CaSrN (C2/m) was studied in DFT (r2SCAN), where its λ equals 0.09, its relative contribution of the three lowest phonon branches to λ equals 17 %, its superconducting Tc equals 0.00 K, its Tc^aniso equals 0.00 K, its γ (with electron-phonon mass enhancement) equals 2.1 mJ/(K² mol of formula units) and its total density of states at EF (spin up + spin down) equals 0.28 per eV per atom.